DFT (r2SCAN) predicts that La₂Ru₂Ga (space group Cmce, #64) has an average interband dielectric loss factor ε″ over the 800–2500 nm band of 32. DFT (r2SCAN) predicts that Pd4Cu3In2 (space group C2/m) has an average interband dielectric loss factor ε″ over the 800–2500 nm band of 20. DFT (r2SCAN) predicts that Zr2Rh2Ge (space group C2/c) has an average interband dielectric loss factor ε″ over the 800–2500 nm band of 44. DFT (r2SCAN) gives V₃B₃C (space group Cmcm, #63) an average interband dielectric loss factor ε″ over the 800–2500 nm band of 41. DFT (r2SCAN) gives TaFeRu2 (space group P4/mmm) an average interband dielectric loss factor ε″ over the 800–2500 nm band of 26. DFT (r2SCAN) predicts that SrAu₃Ga (space group P6₃/mmc, #194) has an average interband dielectric loss factor ε″ over the 800–2500 nm band of 37. DFT (r2SCAN) gives Sr₃Rh₂Pd₂As₄ (space group P-3m1, #164) an average interband dielectric loss factor ε″ over the 800–2500 nm band of 16. r²SCAN+rVV10 gives Zr₂Te₃ (space group C2/m, #12) an average interband dielectric loss factor ε″ over the 800–2500 nm band of 18. DFT (r2SCAN) predicts that Ti₂Pt₉Zn (space group P4/mmm, #123) has an average interband dielectric loss factor ε″ over the 800–2500 nm band of 37. DFT (r2SCAN) gives ScPd₂Au₆ (space group C2/m, #12) an average interband dielectric loss factor ε″ over the 800–2500 nm band of 35. DFT (r2SCAN) gives Sc₄SiPTe₂ (space group P2/m, #10) an average interband dielectric loss factor ε″ over the 800–2500 nm band of 6.2. DFT (r2SCAN) predicts that LaPtAl₄Ge₂ (space group R-3m, #166) has an average interband dielectric loss factor ε″ over the 800–2500 nm band of 18. r²SCAN+rVV10 gives Sr₈P₅Te (space group I-4, #82) an average interband dielectric loss factor ε″ over the 800–2500 nm band of 3.0. DFT (r2SCAN) gives Hf3CAs (space group Cmcm) an average interband dielectric loss factor ε″ over the 800–2500 nm band of 29. DFT (r2SCAN) gives SrIr₂Al₁₀ (space group Cmcm, #63) an average interband dielectric loss factor ε″ over the 800–2500 nm band of 35. DFT (r2SCAN) predicts that RhIr (space group C2/m, #12) has an average interband dielectric loss factor ε″ over the 800–2500 nm band of 67.